S2 Se1 Y2 (space group #71)
functional: DFT (LDA)
unit cell volume (10 atoms): 257.0 Å³